Calculated properties

We ran HSE06 on Ge 3d5/2 core-level photoemission in tetragonal GeHfO4 [I4_1/a, No. 88] and found that its core-level-to-VBM binding energy difference is 28.37 eV.
When Se 3d5/2 core-level photoemission in triclinic ordered GeSe0.25S0.75 [P-1, No. 2] is calculated with HSE06, the core-level-to-VBM binding energy difference is 53.04 eV.
When Al 2p3/2 core-level photoemission in tetragonal ordered Ga0.75Al0.25P [I-42m, No. 121] is calculated with HSE06, the core-level-to-VBM binding energy difference is 72.48 eV.
We ran HSE06 on Se 3d5/2 core-level photoemission in monoclinic BiSe2 [C2/m, No. 12] and found that its core-level-to-VBM binding energy difference is 52.82 eV.
We ran r2SCAN on As 3d core-level photoemission in monoclinic AgAsO5Sn [C2/c, No. 15] (reference: arsenic, in space group 166) and found that its core-level-to-VBM binding energy difference is 43.41 eV, its XPS binding energy shift is 1.71 eV, its initial-state component of the XPS chemical shift is 0.39 eV and its final-state screening contribution to the chemical shift is 1.32 eV.